Calculated properties

With r2SCAN, we obtain for Ga<sub>2</sub>MnRh<sub>4</sub>Zn (P4/mmm) a plasma frequency of 4.24 eV, a rms Fermi velocity of 5.01 ×10⁵ m/s, a resistivity times mean free path of 14.5 ×10⁻¹⁶ Ω m², a lowest plasma frequency of 4.04 eV, a highest plasma frequency of 4.33 eV and a resistivity times mean free path along best axis of 14.0 ×10⁻¹⁶ Ω m².

With r2SCAN+rVV10, we obtain for AgTe2Se (R3m) a plasma frequency of 6.45 eV, a rms Fermi velocity of 8.29 ×10⁵ m/s, a resistivity times mean free path of 10.3 ×10⁻¹⁶ Ω m², a lowest plasma frequency of 6.08 eV, a highest plasma frequency of 7.14 eV and a resistivity times mean free path along best axis of 8.41 ×10⁻¹⁶ Ω m².

Calculations on Ca<sub>2</sub>MnO<sub>6</sub>Rh (P2<sub>1</sub>/m) with r2SCAN+U yield a plasma frequency of 1.12 eV, a rms Fermi velocity of 1.15 ×10⁵ m/s, a resistivity times mean free path of 50.6 ×10⁻¹⁶ Ω m², a lowest plasma frequency of 0.83 eV, a highest plasma frequency of 1.35 eV and a resistivity times mean free path along best axis of 39.5 ×10⁻¹⁶ Ω m².

Calculations on Cu2AgZn2 (P4/mbm) with r2SCAN yield a plasma frequency of 7.05 eV, a rms Fermi velocity of 10.2 ×10⁵ m/s, a resistivity times mean free path of 10.9 ×10⁻¹⁶ Ω m², a lowest plasma frequency of 6.75 eV, a highest plasma frequency of 7.61 eV and a resistivity times mean free path along best axis of 8.66 ×10⁻¹⁶ Ω m².

Calculations on YPt6B2 (P6/mmm) with r2SCAN yield a plasma frequency of 5.50 eV, a rms Fermi velocity of 8.09 ×10⁵ m/s, a resistivity times mean free path of 13.8 ×10⁻¹⁶ Ω m², a lowest plasma frequency of 5.30 eV, a highest plasma frequency of 5.87 eV and a resistivity times mean free path along best axis of 11.4 ×10⁻¹⁶ Ω m².

Calculations on Al<sub>3</sub>Ni<sub>2</sub>Ru (P4/mmm) with r2SCAN yield a plasma frequency of 5.19 eV, a rms Fermi velocity of 6.27 ×10⁵ m/s, a resistivity times mean free path of 12.0 ×10⁻¹⁶ Ω m², a lowest plasma frequency of 3.68 eV, a highest plasma frequency of 5.80 eV and a resistivity times mean free path along best axis of 9.46 ×10⁻¹⁶ Ω m².

With r2SCAN, we obtain for AuPt<sub>2</sub>Zn<sub>2</sub> (P4/mbm) a plasma frequency of 6.64 eV, a rms Fermi velocity of 10.1 ×10⁵ m/s, a resistivity times mean free path of 11.6 ×10⁻¹⁶ Ω m², a lowest plasma frequency of 6.39 eV, a highest plasma frequency of 7.12 eV and a resistivity times mean free path along best axis of 9.76 ×10⁻¹⁶ Ω m².

Calculations on PdRhZr (Cm) with r2SCAN yield a plasma frequency of 3.93 eV, a rms Fermi velocity of 4.86 ×10⁵ m/s, a resistivity times mean free path of 16.5 ×10⁻¹⁶ Ω m², a lowest plasma frequency of 3.49 eV, a highest plasma frequency of 4.61 eV and a resistivity times mean free path along best axis of 12.3 ×10⁻¹⁶ Ω m².

Calculations on B<sub>2</sub>Ir<sub>5</sub>Y<sub>2</sub> (R-3m) with r2SCAN yield a plasma frequency of 2.09 eV, a rms Fermi velocity of 2.70 ×10⁵ m/s, a resistivity times mean free path of 33.7 ×10⁻¹⁶ Ω m², a lowest plasma frequency of 1.88 eV, a highest plasma frequency of 2.46 eV and a resistivity times mean free path along best axis of 24.4 ×10⁻¹⁶ Ω m².

Calculations on Rb3Zn2F9 (R-3c) with r2SCAN yield a plasma frequency of 0.49 eV, a rms Fermi velocity of 0.45 ×10⁵ m/s, a resistivity times mean free path of 103 ×10⁻¹⁶ Ω m², a lowest plasma frequency of 0.44 eV, a highest plasma frequency of 0.57 eV and a resistivity times mean free path along best axis of 74.2 ×10⁻¹⁶ Ω m².

Calculations on Co<sub>4</sub>InTi<sub>3</sub> (P4/mmm) with r2SCAN yield a plasma frequency of 3.01 eV, a rms Fermi velocity of 3.71 ×10⁵ m/s, a resistivity times mean free path of 21.4 ×10⁻¹⁶ Ω m², a lowest plasma frequency of 2.57 eV, a highest plasma frequency of 3.74 eV and a resistivity times mean free path along best axis of 14.8 ×10⁻¹⁶ Ω m².

With r2SCAN, we obtain for EuPb3 (Pm-3m) a plasma frequency of 3.65 eV, a rms Fermi velocity of 7.32 ×10⁵ m/s and a resistivity times mean free path of 29.2 ×10⁻¹⁶ Ω m².

With r2SCAN, we obtain for CaFeCoB2 (I-4m2) a plasma frequency of 1.56 eV, a rms Fermi velocity of 1.63 ×10⁵ m/s, a resistivity times mean free path of 35.6 ×10⁻¹⁶ Ω m², a lowest plasma frequency of 0.87 eV, a highest plasma frequency of 1.80 eV and a resistivity times mean free path along best axis of 26.7 ×10⁻¹⁶ Ω m².

Calculations on GaIn<sub>4</sub>Mg<sub>4</sub> (I4/mmm) with r2SCAN yield a plasma frequency of 7.40 eV, a rms Fermi velocity of 11.5 ×10⁵ m/s, a resistivity times mean free path of 10.9 ×10⁻¹⁶ Ω m², a lowest plasma frequency of 7.21 eV, a highest plasma frequency of 7.49 eV and a resistivity times mean free path along best axis of 10.8 ×10⁻¹⁶ Ω m².

Calculations on Sc4Ir2Ag (R-3m) with r2SCAN yield a plasma frequency of 3.99 eV, a rms Fermi velocity of 4.47 ×10⁵ m/s, a resistivity times mean free path of 14.3 ×10⁻¹⁶ Ω m², a lowest plasma frequency of 3.94 eV, a highest plasma frequency of 4.02 eV and a resistivity times mean free path along best axis of 14.1 ×10⁻¹⁶ Ω m².

Calculations on La7RhPt4 (Cm) with r2SCAN yield a plasma frequency of 2.32 eV, a rms Fermi velocity of 2.96 ×10⁵ m/s, a resistivity times mean free path of 28.7 ×10⁻¹⁶ Ω m², a lowest plasma frequency of 2.12 eV, a highest plasma frequency of 2.55 eV and a resistivity times mean free path along best axis of 24.7 ×10⁻¹⁶ Ω m².

With r2SCAN, we obtain for LaPt3Ge2 (P63/mmc) a plasma frequency of 5.15 eV, a rms Fermi velocity of 6.39 ×10⁵ m/s, a resistivity times mean free path of 12.8 ×10⁻¹⁶ Ω m², a lowest plasma frequency of 3.06 eV, a highest plasma frequency of 5.92 eV and a resistivity times mean free path along best axis of 10.1 ×10⁻¹⁶ Ω m².

With r2SCAN, we obtain for Ni<sub>9</sub>Ta<sub>2</sub>Zn (P4/mmm) a plasma frequency of 2.24 eV, a rms Fermi velocity of 4.75 ×10⁵ m/s, a resistivity times mean free path of 51.2 ×10⁻¹⁶ Ω m², a lowest plasma frequency of 1.72 eV, a highest plasma frequency of 2.45 eV and a resistivity times mean free path along best axis of 44.0 ×10⁻¹⁶ Ω m².

Calculations on Fe<sub>3</sub>Ir<sub>2</sub> (C2/m) with r2SCAN yield a plasma frequency of 3.21 eV, a rms Fermi velocity of 2.95 ×10⁵ m/s, a resistivity times mean free path of 15.2 ×10⁻¹⁶ Ω m², a lowest plasma frequency of 2.77 eV, a highest plasma frequency of 3.43 eV and a resistivity times mean free path along best axis of 13.0 ×10⁻¹⁶ Ω m².

Calculations on AgBi<sub>2</sub>Ca (P4/mmm) with r2SCAN+rVV10 yield a plasma frequency of 7.31 eV, a rms Fermi velocity of 11.9 ×10⁵ m/s, a resistivity times mean free path of 11.7 ×10⁻¹⁶ Ω m², a lowest plasma frequency of 5.28 eV, a highest plasma frequency of 8.14 eV and a resistivity times mean free path along best axis of 10.1 ×10⁻¹⁶ Ω m².

With r2SCAN, we obtain for BaGaPd (Pbcm) a plasma frequency of 2.86 eV, a rms Fermi velocity of 4.40 ×10⁵ m/s, a resistivity times mean free path of 30.6 ×10⁻¹⁶ Ω m², a lowest plasma frequency of 1.73 eV, a highest plasma frequency of 3.44 eV and a resistivity times mean free path along best axis of 22.9 ×10⁻¹⁶ Ω m².

Calculations on Ba<sub>3</sub>Sn<sub>11</sub> (Immm) with r2SCAN yield a plasma frequency of 3.84 eV, a rms Fermi velocity of 6.20 ×10⁵ m/s, a resistivity times mean free path of 22.8 ×10⁻¹⁶ Ω m², a lowest plasma frequency of 2.82 eV, a highest plasma frequency of 4.39 eV and a resistivity times mean free path along best axis of 17.5 ×10⁻¹⁶ Ω m².

Calculations on Ru<sub>3</sub>Si<sub>2</sub>V (P4/mmm) with r2SCAN yield a plasma frequency of 4.28 eV, a rms Fermi velocity of 4.91 ×10⁵ m/s, a resistivity times mean free path of 15.9 ×10⁻¹⁶ Ω m², a lowest plasma frequency of 2.27 eV, a highest plasma frequency of 4.99 eV and a resistivity times mean free path along best axis of 11.7 ×10⁻¹⁶ Ω m².

Calculations on Pt<sub>12</sub>Sn<sub>3</sub>Ta (P4/mmm) with r2SCAN yield a plasma frequency of 2.22 eV, a rms Fermi velocity of 3.89 ×10⁵ m/s, a resistivity times mean free path of 41.1 ×10⁻¹⁶ Ω m², a lowest plasma frequency of 1.63 eV, a highest plasma frequency of 2.46 eV and a resistivity times mean free path along best axis of 33.3 ×10⁻¹⁶ Ω m².

With r2SCAN, we obtain for Cu<sub>2</sub>La<sub>4</sub>Sn<sub>5</sub> (C2/m) a plasma frequency of 1.90 eV, a rms Fermi velocity of 3.16 ×10⁵ m/s, a resistivity times mean free path of 51.7 ×10⁻¹⁶ Ω m², a lowest plasma frequency of 1.06 eV, a highest plasma frequency of 2.37 eV and a resistivity times mean free path along best axis of 35.1 ×10⁻¹⁶ Ω m².

With r2SCAN, we obtain for InLaPtRh (P-6m2) a plasma frequency of 3.91 eV, a rms Fermi velocity of 5.01 ×10⁵ m/s, a resistivity times mean free path of 16.7 ×10⁻¹⁶ Ω m², a lowest plasma frequency of 3.23 eV, a highest plasma frequency of 4.21 eV and a resistivity times mean free path along best axis of 14.8 ×10⁻¹⁶ Ω m².

With r2SCAN, we obtain for CuInNbNi (F-43m) a plasma frequency of 4.18 eV, a rms Fermi velocity of 4.29 ×10⁵ m/s and a resistivity times mean free path of 12.5 ×10⁻¹⁶ Ω m².

Calculations on In<sub>5</sub>Zn<sub>2</sub>Zr<sub>4</sub> (P2/m) with r2SCAN yield a plasma frequency of 2.14 eV, a rms Fermi velocity of 3.59 ×10⁵ m/s, a resistivity times mean free path of 42.3 ×10⁻¹⁶ Ω m², a lowest plasma frequency of 1.57 eV, a highest plasma frequency of 2.65 eV and a resistivity times mean free path along best axis of 28.4 ×10⁻¹⁶ Ω m².

Calculations on SbSnY<sub>2</sub> (Cmcm) with r2SCAN+rVV10 yield a plasma frequency of 2.62 eV, a rms Fermi velocity of 4.62 ×10⁵ m/s, a resistivity times mean free path of 36.0 ×10⁻¹⁶ Ω m², a lowest plasma frequency of 1.96 eV, a highest plasma frequency of 3.47 eV and a resistivity times mean free path along best axis of 19.8 ×10⁻¹⁶ Ω m².

Calculations on PtS<sub>4</sub>Sc<sub>6</sub> (Cmcm) with r2SCAN yield a plasma frequency of 2.49 eV, a rms Fermi velocity of 3.14 ×10⁵ m/s, a resistivity times mean free path of 27.2 ×10⁻¹⁶ Ω m², a lowest plasma frequency of 1.92 eV, a highest plasma frequency of 3.14 eV and a resistivity times mean free path along best axis of 18.7 ×10⁻¹⁶ Ω m².

With r2SCAN, we obtain for CuMnPt<sub>2</sub> (P4/mmm) a plasma frequency of 5.52 eV, a rms Fermi velocity of 6.73 ×10⁵ m/s, a resistivity times mean free path of 11.7 ×10⁻¹⁶ Ω m², a lowest plasma frequency of 5.50 eV, a highest plasma frequency of 5.53 eV and a resistivity times mean free path along best axis of 11.7 ×10⁻¹⁶ Ω m².

Calculations on InPtZn (F-43m) with r2SCAN yield a plasma frequency of 7.98 eV, a rms Fermi velocity of 11.2 ×10⁵ m/s and a resistivity times mean free path of 8.99 ×10⁻¹⁶ Ω m².